compound & symmetry & method & result \\
\hline
intermetallic CoNi$_5$Rh$_2$ & I4/mmm & DFT-r2SCAN & nearest neighbours (Co–Ni) 2.45 Å; nearest neighbours (Ni–Ni) 2.45 Å; nearest neighbours (Rh–Rh) 2.58 Å \\
Sc2RuC2 & P4/mbm & DFT-r2SCAN & nearest neighbours (C–C) 1.61 Å; nearest neighbours (Ru–C) 2.39 Å; nearest neighbours (Sc–C) 2.40 Å \\
Pt$_6$Sr$_2$BAs & I4mm & DFT-r2SCAN & nearest neighbours (Pt–B) 2.07 Å; nearest neighbours (Pt–As) 2.33 Å; nearest neighbours (Sr–Pt) 2.98 Å \\
intermetallic ZrPtZn & Cmcm & DFT-r2SCAN & nearest neighbours (Zn–Zn) 2.64 Å; nearest neighbours (Pt–Zn) 2.72 Å; nearest neighbours (Zr–Pt) 2.76 Å \\
intermetallic NiPt & P$\bar{1}$ & DFT-r2SCAN & nearest neighbours (Ni–Pt) 2.55 Å; nearest neighbours (Ni–Ni) 2.61 Å \\
PbTa2V2O11 & R-3m & DFT-r2SCAN & nearest neighbours (V–O) 1.63 Å; nearest neighbours (Ta–O) 1.90 Å; nearest neighbours (Pb–O) 2.65 Å \\
intermetallic V$_2$RhIr & P4/mmm & DFT-r2SCAN & nearest neighbours (V–Ir) 2.65 Å; nearest neighbours (V–Rh) 2.65 Å \\
strontium gold germanide (Sr$_3$Au$_2$Ge$_2$) & C2/m & DFT-r2SCAN & nearest neighbours (Ge–Ge) 2.55 Å; nearest neighbours (Au–Ge) 2.64 Å; nearest neighbours (Sr–Au) 3.17 Å \\
C$_{10}$H$_{12}$I$_8$N$_2$Te & C2/c & r2SCAN+rVV10 & nearest neighbours (H–N) 1.02 Å; nearest neighbours (C–H) 1.08 Å; nearest neighbours (H–I) 2.84 Å; nearest neighbours (I–I) 2.84 Å; nearest neighbours (Te–I) 2.87 Å \\
intermetallic YMg$_3$Ag$_2$ & P6$_3$/mmc & DFT-r2SCAN & nearest neighbours (Mg–Ag) 2.80 Å; nearest neighbours (Mg–Mg) 2.99 Å; nearest neighbours (Y–Ag) 3.16 Å \\
potassium barium indium arsenide (K$_2$BaInAs$_2$) & Pmc2$_1$ & r2SCAN+rVV10 & nearest neighbours (In–As) 2.69 Å; nearest neighbours (K–As) 3.32 Å; nearest neighbours (Ba–As) 3.34 Å \\
lithium barium copper hydride (LiBa$_2$CuH$_6$) & Fm$\bar{3}$m & DFT-r2SCAN & nearest neighbours (Cu–H) 1.87 Å; nearest neighbours (Li–H) 2.09 Å; nearest neighbours (Ba–H) 2.80 Å \\